Calculated properties

r2SCAN+U run on β-CrPO4 finished: energy offset ΔE to the next same-spin valence band = 0.00 eV
HSE06 run on amorphous Hf2Si2O5N2, O vacancy (remark: this method missed its lab check in oxides; a learned potential made the glass) finished: standard deviation of the site distribution of vertical levels for the +1 to +2 transition, referenced to the valence band top = 0.76 eV, standard deviation of the site distribution of vertical levels for the +1 to 0 transition, referenced to the valence band top = 0.55 eV, standard deviation of the site distribution of vertical levels for the 0 to +1 transition, referenced to the valence band top = 1.01 eV, standard deviation of the site distribution of vertical levels for the -1 to 0 transition, referenced to the valence band top = 0.32 eV, standard deviation of the site distribution of vertical levels for the -2 to -1 transition, referenced to the valence band top = 0.79 eV
MS0 run on PtCu6 (space group R-3) finished: mean density of states in a window of roughly ±0.2 eV centred on EF = 0.311 states/eV per atom
HSE06 run on SnPb3Zn2S6 (space group #156), in the unit cell of Cd2Pb3SnS6 finished: calculated electronic band gap = 0.78 eV
r2SCAN run on Fe3Cr (space group #223) finished: Vzz(Cr) = 0.00 ×10²¹ V/m², Vzz(Fe) = -4.60 ×10²¹ V/m², Fe quadrupolar asymmetry parameter ηQ = 0.00
r2SCAN with spin–orbit coupling run on Y3GaS6 (space group Cmc21), electrons finished: (S²σ/τ)_max at room temperature = 15 ×10¹⁰ W/(m K² s), (S²σ/τ)_max at T = 600 K = 31 ×10¹⁰ W/(m K² s), (S²σ/τ)_max at T = 900 K = 39 ×10¹⁰ W/(m K² s)
HSE06 run on beta-Si3N4 (space group P63/m), vacancy of N next to interstitial H (remark: the host may rearrange around v_N–H_i(0)) finished: Eb (isolated defects minus complex) for EF = Ev + Eg/2 = 2.62 eV, Eb (isolated defects minus complex) for neutral defects = 3.70 eV
mBJ run on H4MnO2Cl2 (space group #12), uniaxially strained by -1.5% along [001] (remark: not the ground state) finished: max. atomic spin moment ms = 4.530 μB